orthorhombic Ni6Zn5Sn (space group Cmmm) by r²SCAN → D(EF) 0.38 per eV per atom
hexagonal YbNi2Ge (space group P6_3/mmc) by r²SCAN → D(EF) 0.95 per eV per atom
monoclinic Mg3Ga3Al (space group C2/m) by r²SCAN → D(EF) 0.27 per eV per atom
monoclinic Sc4Co2Sn5 (space group P2/m) by r²SCAN → D(EF) 0.40 per eV per atom
ScTeS (space group Cmcm) by r²SCAN+rVV10 → D(EF) 0.26 per eV per atom
Ti5Al (space group Cmmm) by r²SCAN → D(EF) 0.80 per eV per atom
UFeGeN (space group P4/nmm) by r²SCAN → D(EF) 0.80 per eV per atom
Ca2Au3Sn (space group Fmmm) by r²SCAN → D(EF) 0.28 per eV per atom